Computed values

With r2SCAN+rVV10 with HSE06 band edges, we obtain for a film of trigonal Mg4Ta2O9(0001) on hexagonal CdSe(0001)A a valence band offset (film relative to the substrate) of -1.66 eV and a conduction band offset (film relative to the substrate) of 2.77 eV.
With r2SCAN+rVV10 with HSE06 band edges, we obtain for Pnna BiNbO4(010) on Pcca BiGaO3(001) a valence band offset (film relative to the substrate) of -0.466 eV and a conduction band offset (film relative to the substrate) of 0.734 eV.